First-principles data

In$_4$Al$_2$B$_2$Sb$_3$As$_5$ (space group P1, no. 1) | DFT (LDA) | volume of the conventional unit cell: 383.6 Å³ | number of atoms in the cell: 16
In2SnO2 (space group Pbcm) | r²SCAN+rVV10 | volume of the conventional unit cell (40 atoms): 867.2 Å³ | volume per atom: 21.68 Å³
rock-salt zirconium nitride (space group Fm$\bar{3}$m, no. 225) | BEEF-vdW | volume of the conventional unit cell: 97.56 Å³ | number of atoms in the cell: 8 | volume per atom: 12.20 Å³
NaAgO$_2$ (space group C2/c, no. 15) | HSEsol+SOC | volume of the conventional unit cell (Z = 4): 235.5 Å³
YNiSb (space group F$\bar{4}$3m, no. 216) | DFT (LDA) | volume of the conventional unit cell (12 atoms): 238.3 Å³
LiCuF6 (space group C2/c) | DFT (r2SCAN) | volume of the conventional unit cell (32 atoms): 381.1 Å³
FeTa$_2$S$_6$ (space group P1, no. 1) | r²SCAN+U+rVV10 | volume of the conventional unit cell: 180.8 Å³ | number of formula units Z: 1
Sc$_6$TaO$_{12}$ (space group R$\bar{3}$, no. 148) | DFT (r2SCAN) | volume of the conventional unit cell (hexagonal axes): 651.5 Å³ | number of formula units Z: 3
Y$_5$ScGa$_2$O$_2$ (space group Amm2, no. 38) | DFT (r2SCAN) | volume of the conventional unit cell: 408.6 Å³ | number of atoms in the cell: 20 | volume per atom: 20.43 Å³
MoCrB$_2$ (space group Amm2, no. 38) | OFR2 | volume of the conventional unit cell (Z = 2): 74.28 Å³
PtNiGeSi (space group Pmn2$_1$, no. 31) | MACE-MPA-0 (machine-learned potential) | volume of the conventional unit cell: 116.3 Å³ | number of atoms in the cell: 8
Ba3MgSb2O9 (space group P63/mmc) | HSEsol | volume of the conventional unit cell: 416.4 Å³ | number of formula units Z: 2
L21 Ni$_2$MnSi | DFT (r2SCAN) | volume of the conventional unit cell: 181.6 Å³ | number of formula units Z: 4
Ge2SiSe3 (space group Cm) | r²SCAN+rVV10 | volume of the conventional unit cell: 268.0 Å³ | number of formula units Z: 2
K2SBr5Cl (space group I4mm) | DFT (PBEsol) | volume of the conventional unit cell: 516.6 Å³ | number of formula units Z: 2
LiCrGe$_2$O$_6$ (space group C2/c, no. 15) | r²SCAN+U | volume of the conventional unit cell: 446.0 Å³ | number of formula units Z: 4
Pb$_2$CN$_2$Br$_2$ (space group C2/m, no. 12) | SG4 | volume of the conventional unit cell: 316.9 Å³ | number of atoms in the cell: 14
Cu$_4$AlGa (space group Pmmm, no. 47) | DFT (r2SCAN) | volume of the conventional unit cell (6 atoms): 74.41 Å³
As$_2$Te$_3$ (arsenic telluride) (space group C2/m, no. 12) | r²SCAN+D4 | volume of the conventional unit cell (20 atoms): 587.5 Å³
A15 Ta$_3$Au | MACE-MPA-0 (machine-learned potential) | volume of the conventional unit cell: 138.9 Å³ | number of formula units Z: 2
Ga$_3$AlB$_2$N$_6$ (space group Cm, no. 8) | DFT (PBEsol) | volume of the conventional unit cell: 222.8 Å³ | number of formula units Z: 2 | volume per atom: 9.285 Å³
MnCo$_2$Pd$_4$Pt (space group Fmm2, no. 42) | DFT (r2SCAN) | volume of the conventional unit cell (32 atoms): 455.1 Å³
MgAl$_2$O$_4$ (magnesium aluminate) (space group Cmcm, no. 63) | DFT (r2SCAN) | volume of the conventional unit cell (28 atoms): 238.6 Å³ | volume per atom: 8.520 Å³
Rb$_2$HOBr (space group P2$_1$/m, no. 11) | r²SCAN+rVV10 | volume of the conventional unit cell (10 atoms): 254.7 Å³
RhGeS (space group P21/c) | DFT (r2SCAN) | volume of the conventional unit cell: 197.6 Å³ | number of atoms in the cell: 12 | volume per atom: 16.46 Å³
Y6WO12 (space group R-3) | DFT (PBEsol) | volume of the conventional unit cell (hexagonal axes, 57 atoms): 756.3 Å³ | volume per atom: 13.27 Å³
Ga$_2$Al$_4$AsSb$_5$ (space group P3m1, no. 156) | Hartree-Fock | volume of the conventional unit cell (12 atoms): 350.4 Å³
K$_2$BaSn$_4$ (space group I4$_1$md, no. 109) | DFT (PBE) | volume of the conventional unit cell: 1194 Å³ | number of formula units Z: 4
InAlS$_2$ (space group I$\bar{4}$2d, no. 122) | DFT (r2SCAN) | volume of the conventional unit cell: 396.4 Å³ | number of formula units Z: 4 | volume per atom: 24.78 Å³
W5CuC4 (space group P-6m2) | DFT (r2SCAN) | volume of the conventional unit cell: 113.5 Å³ | number of formula units Z: 1
PdCuAl$_4$ (space group P4/mmm, no. 123) | PET-OMat-S (machine-learned potential) | volume of the conventional unit cell: 101.8 Å³ | number of atoms in the cell: 6 | volume per atom: 16.97 Å³
Si$_5$C$_3$ (space group P3m1, no. 156) | MACE-MPA-0 (machine-learned potential) | volume of the conventional unit cell: 97.59 Å³ | number of atoms in the cell: 8